Compound, Symmetry, Method, Result
Tl₂V₃Br₈, C2/m, r2SCAN+U+rVV10, unit cell volume 795.6 Å³; number of atoms in the cell 26
VCoB₃, Cmcm, r2SCAN meta-GGA, unit-cell volume (Z = 4) 154.0 Å³; volume per atom 7.700 Å³
Tl₂AgSb, Amm2, DFT (PBEsol), cell volume 221.2 Å³; number of atoms in the cell 8
Sc4SiSe3, Cmmm, HSE06 hybrid DFT, unit cell volume 325.3 Å³; number of formula units Z 2
wurtz-stannite Ag₂CdSiS₄, -, MACE-MPA-0+D3(BJ) (machine-learned potential), cell volume (Z = 2) 351.7 Å³
alpha-ZrSi, Pnma, HSE06 hybrid DFT, volume of the unit cell 139.8 Å³; number of atoms in the cell 8; volume per atom 17.48 Å³
Zr₄Mo, C2/m, DFT (PBEsol), unit cell volume (10 atoms) 204.9 Å³
HfWC₂, R-3m, DFT (PBEsol), "unit-cell volume (hexagonal axes, 12 atoms) 133.4 Å³; volume per atom 11.11 Å³"